* HfMnCu₄Ga₂ (space group P4/mmm, tetragonal): PET-OMat-S (machine-learned potential) unit cell volume 112.7 Å³, number of atoms in the cell 8
* BaCr₂P₄O₁₄ (space group P1̄, triclinic): PBE+U conventional cell volume 289.4 Å³, number of formula units Z 1
* gadolinium ferrite (space group Pnma, orthorhombic): optB88-vdW unit-cell volume (20 atoms) 231.4 Å³
* KBaNb₂N₄ (space group P2₁/m, monoclinic): r2SCAN unit cell volume (16 atoms) 270.6 Å³
* ordered MgTe₀.₂₅Se₀.₇₅ (space group R3m, rhombohedral): r2SCAN+rVV10 volume of the conventional unit cell (hexagonal axes) 666.2 Å³, number of atoms in the cell 24
* HfZr2Fe2Co7 (space group C2): PET-OMat-S (machine-learned potential) volume of the conventional unit cell (Z = 2) 319.3 Å³
* LaScGe (space group P-62m): r2SCAN volume of the conventional unit cell (9 atoms) 233.5 Å³, volume per atom 25.94 Å³
* CaAgAs (space group P6₃/mmc, hexagonal): PBE volume of the unit cell 137.4 Å³, number of atoms in the cell 6